Simulation summary

At the DFT (r2SCAN) level, La₄CoAu₃ (P4/mmm, #123) shows an E_above_hull of 85 meV per atom, a cohesive energy of 4.45 eV atom⁻¹, a DOS at the Fermi level of 0.83 per eV per atom, a band value of the electronic specific heat coefficient of 15.68 mJ/(mol K²), a crystal density of 9.66 g/cm^3 and a DFT+SOC formation energy of -0.621 eV atom⁻¹.
At the PBEsol+DMFT level, Ni₂CuAg₅Al₂ (Pm, #6) shows a Sommerfeld coefficient γ of 25.97 mJ/(mol K²).
According to a learned potential, harmonic, at constant volume, on a structure that the potential relaxed and DFT didn't, TiNbB₂ (Amm2, #38) has a constant-volume heat capacity CV at 298 K (MLIP, harmonic approximation) of 70.8 J/(mol K).
According to r2SCAN, harmonic, at constant volume, ThMoSi₂ (Pnma, #62) has a lattice specific heat at 298 K in the harmonic approximation (r2SCAN) of 89.2 J/(mol K).